Simulation summary

G₀W₀@r²SCAN predicts that triclinic S6O17 [#1] has a theoretical Eg,dir − Eg (G0W0, no excitonic effects) of 0.00 eV.

G₀W₀@r²SCAN predicts that tetragonal ZnCN2 [#122] has a theoretical Eg,dir − Eg (G0W0, no excitonic effects) of 0.43 eV.